DFT results

Q: What does HSE give for BaMnO₄ (P2₁2₁2₁)?
A: The calculated smallest direct band-gap energy E_g,dir is 1.89 eV.

Task: estimate the HSE result for C₁₂H₁₆CdN₂O₈ (C2/m).
Answer: calculated smallest direct band-gap energy E_g,dir 4.92 eV and calculated band gap with SOC 4.87 eV

Q: What does HSE give for C₃H₄AgN₃ (Pna2₁)?
A: The calculated smallest direct band-gap energy E_g,dir is 5.31 eV, the calculated band gap with SOC is 5.20 eV and the calculated E_g^dir (with SOC) is 5.20 eV.

Task: estimate the HSE result for AgZnCl₃ (C2/c).
Answer: calculated smallest direct band-gap energy E_g,dir 3.81 eV and calculated band gap with SOC 3.74 eV

Task: estimate the r²SCAN+rVV10 result for Na₂PoCl₆ (Pnnm).
Answer: calculated smallest direct band-gap energy E_g,dir 4.08 eV and calculated band gap with SOC 2.74 eV

Task: estimate the HSE result for Mg₃GaN₃ (Cc).
Answer: calculated smallest direct band-gap energy E_g,dir 2.58 eV

Q: What does HSE give for YZnPO (P4/nmm)?
A: The calculated smallest direct band-gap energy E_g,dir is 2.03 eV and the calculated band gap with SOC is 2.01 eV.

Q: What does r²SCAN+rVV10 give for Ag₃CuS₂ (I4₁/amd)?
A: The calculated smallest direct band-gap energy E_g,dir is 0.30 eV.
In experiments on Ag3CuS2 (I41/amd), the band gap is 1.05 eV (jalpaite, 298 K, direct).

Q: What does HSE give for C₁₀H₁₀ClN₃O₂S (P1̄)?
A: The calculated smallest direct band-gap energy E_g,dir is 2.70 eV and the calculated band gap with SOC is 2.70 eV.

Q: What does HSE give for RhSnSbO₆ (P4₂nm)?
A: The calculated smallest direct band-gap energy E_g,dir is 2.80 eV, the calculated band gap with SOC is 2.65 eV and the calculated E_g^dir (with SOC) is 2.76 eV.

Q: What does HSE give for PSe (P2₁/c)?
A: The calculated smallest direct band-gap energy E_g,dir is 2.97 eV.

Q: What does HSE give for Na₂CrPuSe₄ (P2/m)?
A: The calculated smallest direct band-gap energy E_g,dir is 0.58 eV.